First-principles data

BaPtSi3 (I4mm)
functional: DFT-r2SCAN
unit cell volume (Z = 2): 197.2 Å³

MnB2 (Pnma)
functional: DFT-r2SCAN
unit cell volume (12 atoms): 89.40 Å³

Ca2PtCu4Ge3 (P-4m2)
functional: DFT-r2SCAN
unit cell volume (Z = 1): 171.4 Å³

Y4SiPSe2 (P2/m)
functional: PET-OMat-S (machine-learned potential)
unit cell volume (8 atoms): 193.0 Å³

Ti15MnC8 (R3m)
functional: DFT-PBEsol
unit cell volume (hexagonal axes): 918.0 Å³
number of formula units Z: 3
volume per atom: 12.75 Å³

RePS (Pmn2_1)
functional: vdW-DF3-opt2
unit cell volume: 91.50 Å³
number of formula units Z: 2
volume per atom: 15.25 Å³

Bi5SbTe9 (Cm)
functional: SevenNet-l3i5+D3(BJ) (machine-learned potential)
unit cell volume: 996.0 Å³
number of formula units Z: 2
volume per atom: 33.20 Å³

YGe2NbO8 (I-4)
functional: DFT-PBEsol
unit cell volume (24 atoms): 253.1 Å³